## Al1 Ge2 Na1 O6 in #4
DFT-r2SCAN results
magnetic moment: 0.00 μB/formula unit

## O8 Rb3 Sc1 V2 in #164
r²SCAN+rVV10 results
magnetic moment: 0.00 μB/formula unit

## Pd2TiIn in Fm-3m
DFT-HSE06 results
magnetic moment: 0.81 μB/formula unit

## spiroffite (Mn2Te3O8)
DFT-r2SCAN results
magnetic moment: 0.00 μB/formula unit

## AlOF in P31m
r²SCAN+D4 results
magnetic moment: 0.00 μB/formula unit

## Ge2 In1 La3 in #71
DFT-r2SCAN results
magnetic moment: 0.2 μB/formula unit

## Ge1 O7 W2 in #5
r²SCAN+U+rVV10 results
remark: the magnetic order is undecided
magnetic moment: 0.00 μB/formula unit

## Co1 Cu1 Ni1 in #107
SCAN results
remark: another spin order may be lower
magnetic moment: 2.42 μB/formula unit

## Sb1 Se1 Si1 in #12
r²SCAN+rVV10 results
magnetic moment: 0.00 μB/formula unit

## Al1 Cu1 Te2 in #26
HSEsol results
magnetic moment: 0.00 μB/formula unit

## Ge2 Mn1 Pd1 in #11
DFT-r2SCAN results
remark: the magnetic order is undecided
magnetic moment: 3.02 μB/formula unit

## In1 Pr2 Te1 in #63
r²SCAN+rVV10 results
remark: 4f moments left out
magnetic moment: 0.00 μB/formula unit